{"compound": "CaMgIn", "space_group": "#129", "method": "rVV10", "computed VBM–CBM gap [eV]": 0.00}
{"compound": "CoPd4In3", "space_group": "#10", "system": "(001) plane strained biaxially by +1.6%", "method": "HSE", "computed VBM–CBM gap [eV]": 0.00}